[r2SCAN+U] NpBaNa2Cl8 (P2/m): chlorine 3p band centre (filled states only, valence band top at zero) = -1.85 eV
[Boltzmann transport with scattering in proportion to the density of states (r2SCAN's bands fitted to HSE06's, with spin-orbit coupling)] SnSrSb2 (I-42d), temperature: 300, bands: hse06: undoped Seebeck coefficient at room temperature (scattering rate proportional to the DOS) = 332 μV/K
[PET-OMat-S (machine-learned potential)] InTi2HfB (P4/mmm): lowest Γ-point phonon frequency excluding acoustic modes (imaginary reported as negative) = 106.1 cm⁻¹
[r2SCAN+rVV10] K2Pt2V2OS7 (Pmn21): shear elastic modulus = 7 GPa, Young modulus = 18 GPa
[r2SCAN+rVV10] C4H14F2N2O10P2U2 (10-2) surface (P-1), terminated by OF over 2 H, from the bulk band edges: surface ionisation energy = 7.2 eV
[r²SCAN] Cs3GdSb2O6 (P-3m1), at 600 K: lattice thermal conductivity κ_L in the a direction = 1.4 W m-1 K-1, b-axis lattice thermal conductivity = 1.4 W m-1 K-1, LTC along the c-axis = 0.57 W m-1 K-1
[r2SCAN+rVV10 shifted to the HSE06 gap] NaOH·H2O (Pbca): direct absorption onset at α = 1 μm⁻¹ = 6.32 eV, calculated blueshift of the absorption onset from the bandgap = 0.06 eV, direct absorption onset at α = 10 μm⁻¹ = 7.16 eV, optical absorption coefficient for vertical transitions at a wavelength of 589 nm = 0.00 per μm, photovoltaic efficiency limit of a 0.5 μm film from direct optical transitions = 0.0 %
[r²SCAN] Ag3F4 (I4/mmm): d_NN(Ag–F) = 2.30 Å
[HSE] AlInZn3Se6 (R3): calculated electronic band gap = 2.4 eV
[r²SCAN] Sn3Ni2Sc (I4/mmm): resistivity × MFP, worst axis = 28.4 ×10⁻¹⁶ Ω m²
[r2SCAN+rVV10] Sr2MnScSe5 (Cmc21): d_NN(Mn–Se) = 2.38 Å, d_NN(Sc–Se) = 2.61 Å, d_NN(Sr–Se) = 3.09 Å
[PBE+U] V2Ni2CoO8 (Cmce): cell parameter a = 6.040 Å, lattice parameter b = 11.55 Å, cell length c = 8.378 Å
[r2SCAN+rVV10] C5H9N2O8Sm (C2221): average QTAIM atomic volume of N = 17.8 Å³, average QTAIM atomic volume of H = 4.7 Å³, average QTAIM atomic volume of Sm = 14.7 Å³, average QTAIM atomic volume of C = 6.5 Å³, average QTAIM atomic volume of O = 15.8 Å³
[r2SCAN+U] CeB2O4Cl (P-1): Ce a-axis RMS displacement at 298 K = 0.076 Å, square root of the b-axis mean-square displacement of Ce at 298 K = 0.075 Å, √⟨u_c²⟩ of Ce at 298 K = 0.087 Å, B a-axis RMS displacement at 298 K = 0.070 Å, square root of the b-axis mean-square displacement of B at 298 K = 0.072 Å, √⟨u_c²⟩ of B at 298 K = 0.104 Å
[r2SCAN+U] MnP4O11 (P21/c): c_V(298 K) = 0.701 J/g·K
[r2SCAN+rVV10] melt-quenched amorphous Si–Ca–O–N (35.6 at.% Si, 4.4 at.% Ca, 28.8 at.% O and 31.2 at.% N) (remark: a learned potential made the glass): mass density ρ_m = 2.82 g/cm3
[r2SCAN+rVV10] BaCu2O2(100) covered by trititanium aluminide (0001) (remark: this method failed a lab check: work of separation): work of separation W_sep = 3.01 J/m2
[r²SCAN] IrNi7Co4 (P-1): shear elastic modulus = 110 GPa, Young modulus = 283 GPa, Poisson's ratio (μ) = 0.29, crystallographic density D_x = 10.6 g/cm3, incompressibility K = 228 GPa, universal anisotropy factor A_U = 1.1
[r²SCAN] ThC (C2/m), spin-paired calculation: crystallographic density D_x = 10.11 g/cm3, cohesive energy = 7.19 eV/atom, Fermi-level density of states = 0.742 per eV per atom [observed: ThC (cubic, Fm-3m): density = 10.6 g/cm³ (298 K), cohesive energy = 7.35 eV per atom (atomization energy from thermochemical data at 298 K)]
[r²SCAN] TaPt12Al3 (P4/mmm): bulk modulus B_0 = 252 GPa
[HSE] monoclinic ZrO2 (P21/c), Mg on Zr's site next to Ti on Zr's site (remark: the host may rearrange around Mg_Zr–Ti_Zr(+2)): net spin magnetic moment m_s at defect charge +2 = 2 Bohr magnetons
[GGA-PBEsol] Al4P2AsSb (I-42m): formation energy per atom = -0.4 eV/atom
[HSE] CsNa2BiBr6 (R3): calculated smallest direct band-gap energy E_g,dir = 4.47 eV, calculated band gap with SOC = 3.22 eV, calculated minimum vertical band gap in the presence of SOC = 3.24 eV
[r²SCAN] V12Ag11O36 (C2) (remark: the magnetic order is undecided): max. atomic moment = 0.19 Bohr magnetons, saturation magnetisation μ_0M_s = 0.01 T, absolute value of the spin polarization at E_F = 60 %, energy by which FM order is favored over the best competing order = 0.0 meV per magnetic atom
[r2SCAN+rVV10] ruthenium diantimonide (110) covered by Si3Ge(112) [diamond structure (110)]: work of separation W_sep = 1.54 J/m2, minimum interfacial distance = 2.52 Å, interfacial dipole energy = 0.53 eV
[r2SCAN+rVV10] Ga2InRbCl8 (P-3): magnitude of the In quadrupole coupling constant = 63.9 MHz, highest NQR transition frequency for In = 10.7 MHz, V_zz at the Ga nucleus = -0.28 ×10²¹ V/m², asymmetry parameter η of the Ga EFG tensor = 0.00, magnitude of the Ga quadrupole coupling constant = 1.17 MHz, highest NQR transition frequency for Ga = 0.583 MHz
[r²SCAN] Ga2ZnY3 (P-3m1): average interband dielectric loss factor ε″ over the 800–2500 nm band = 19
[r2SCAN+U+rVV10] FeH10C8O12 (P-1): depth of the opposite-spin VBM below the overall VBM = 0.78 eV, spin splitting between the conduction band edges = 0.01 eV
[HSE06, as a correction to r2SCAN+rVV10] GaLaSe2 (100) surface (Pmc21): surface HSE06-calculated ionization energy (IE) = 4.63 eV, surface electron affinity (EA) from the HSE06 hybrid functional = 3.88 eV
[r²SCAN] InMn2Ti3 (P4/mmm): average interband dielectric loss factor ε″ over the 800–2500 nm band = 27
[r²SCAN] Ru3Te8 (R-3): magnetization M = 0.0 μB per atom
[r²SCAN] PtMo2Ti3 (P4/mmm): PDOS(E_F) of titanium 3d orbitals per eV per atom of Ti = 0.80, PDOS(E_F) of molybdenum 4d orbitals per eV per atom of Mo = 1.04, PDOS(E_F) of platinum 5d orbitals per eV per atom of Pt = 0.24